DFT results

LiMgAs (P4/nmm)
functional: r2SCAN meta-GGA
total magnetic moment: 0.00 μB per formula unit

FeNi (R-3m)
functional: LDA (VWN)
total magnetic moment: 3.16 μB per formula unit

BaHf2SnSe2S4 (Pmn21)
functional: r²SCAN+rVV10
total magnetic moment: 0.00 μB per formula unit

Zn4Se5 (C2)
functional: r²SCAN+rVV10
total magnetic moment: 0.00 μB per formula unit